Calculations on Y2Ni (Pnma) with DFT (r2SCAN) yield an Y 4d PDOS at EF (states/eV/Y atom) of 1.09 and a Ni 3d PDOS at EF (states/eV/Ni atom) of 0.39. With DFT (r2SCAN), we obtain for USiSe (I4/mmm) an average interband dielectric loss factor ε″ over the 800–2500 nm band of 16. With hybrid DFT (HSE06), we obtain for Cs₂AgCdF₆ (I4/mmm) a magnitude of the largest Ag magnetic moment within atomic spheres of 0.62 μ_B. Calculations on AgMo₃O₄(PO₄)₃ (P1̄) with r²SCAN+U yield a modulus of elasticity in shear of 27.5 GPa, an elastic modulus (E) of 71.3 GPa, a Poisson's ratio of 0.30, a calculated density of 4.06 g cm⁻³, a bulk modulus B of 45.7 GPa and an A^U of 4.9. With DFT (r2SCAN), we obtain for Ca7GeN6 (Pbcn) an elastic stiffness constant C11 of 140 GPa, an elastic stiffness constant C12 of 36.0 GPa, an elastic stiffness constant C13 of 64.3 GPa, an elastic stiffness constant C22 of 178 GPa, an elastic stiffness constant C23 of 41.4 GPa and an elastic stiffness constant C33 of 154 GPa. Calculations on SrScInCl₆ (P3̄1c) with r²SCAN+rVV10 yield an atomic volume of 30.4 Å³/atom. Calculations on AgC₃N₄H₂ (Pna2₁) with DFT (r2SCAN) yield a ΔHf of 0.25 eV atom⁻¹. With DFT (r2SCAN), we obtain for CaCu₃Si (I4mm) (on the lattice of CaPt3Si) a density of states N(E) averaged over approximately EF ± 0.2 eV of 0.470 states/eV per atom, an orientationally averaged unscreened plasma frequency of 5.484 eV, an unscreened plasma energy in the basal plane of 5.425 eV, a ħω_p,c of 5.600 eV, a ⟨ρλ⟩ (orientational average) of 11.26 10⁻¹⁶ Ω m² and a (ρλ)_ab of 10.99 10⁻¹⁶ Ω m².